Computed values

According to r²SCAN, Y4AuCSb (Cmcm) has a DOS at E_F of 0.30 per eV per atom.
At the r2SCAN with HSE06 band edges level, antisite S on the Zn sublattice in Y2ZnS4 (Pnma) shows a (1-/2-) level relative to the valence band maximum of 1.43 eV and a (1-/2-) level's depth below the conduction band minimum of 1.95 eV.
At the r²SCAN level, CaSc2In9 (P4/mmm) shows a DOS at E_F of 0.49 per eV per atom.
According to r2SCAN+rVV10, CrCl2F4 (C2/m) has a magnetisation μ_0M of 0.27 T and a spin polarisation P(E_F) of 85 %.
According to GGA-PBEsol, Y2Te (I4/mmm) has a cell volume per atom of 26.3 Å³ per atom.
According to r2SCAN with hybrid band edges, an a-Al0.9Mg0.1O0.88N0.38 gate dielectric on GaN (remark: a learned potential made the glass; this method failed a lab check: barrier for electrons) has a conduction band offset (CBO, Al0.9Mg0.1O0.88N0.38 minus GaN) of 2.047 eV.
According to r²SCAN, KPu2S6 (Immm) has an on-site magnetic moment m_Pu of 4.42 Bohr magnetons.
At the r2SCAN+U level, AgMnO2 (Cmcm) shows a ΔH_f of -1.40 eV/atom.
According to r2SCAN+rVV10 shifted to the HSE06 gap, Sr4CeTh3P8 (R-3m) has a static index of refraction (electronic only) of 3.43, an ion-clamped dielectric constant of 11.8, an index of refraction n for 589 nm light of 3.19, an optical birefringence (λ → ∞) of 0.326, a birefringence at 589 nm of 0.166 and a direct absorption edge (α = 1 μm⁻¹) of 1.12 eV.
According to r2SCAN+U, SrUNbO6 (P-31c) has a calculated energy gap of 2.14 eV.
According to r²SCAN, V3W (Cmcm) has a ρλ product along the least favorable axis of 14.9 ×10⁻¹⁶ Ω m².
At the r2SCAN+rVV10 with HSE06 band edges level, WSe2(0001) deposited on CsBr(110) shows a hole barrier from WSe2 into CsBr of 1.21 eV and an electron barrier from CsBr into WSe2 of -2.94 eV.
As measured, Ta2Al (P42/mnm) has a band gap of 0 eV (metallic, no gap). At the r²SCAN level, Ta2Al (I4_1/amd) shows a calculated energy gap of 0.00 eV.
At the r²SCAN level, Sc2Co5Zn5 (Pmmm) shows a nearest-neighbour Co–Co distance of 2.41 Å, a shortest Co–Zn distance of 2.46 Å and a shortest Sc–Zn distance of 2.78 Å.
At the Boltzmann equation in r2SCAN+rVV10 level, Mg2Sn2AsP3 (C2) shows a relative coherence contribution to the lattice thermal conductivity at room temperature (dispersion-corrected r2SCAN) of 1.00 %, a κ_L anisotropy (max/min) at room temperature from the r²SCAN phonon BTE of 1.26, a worst-direction phonon thermal conductivity k_ph at room temperature (Boltzmann transport, r2SCAN) of 12.76 W/m·K, a mean relative phonon linewidth at room temperature (dispersion-corrected r2SCAN) of 0.8 % and a direction-averaged lattice contribution to the thermal conductivity at room temperature from Boltzmann transport theory at the r2SCAN level of 14.25 W/m·K.
According to r²SCAN, ScNbW4 (F-43m) has an Im ε_inter at ħω = 3 eV of 21 and an Im ε_inter at ħω = 5 eV of 15.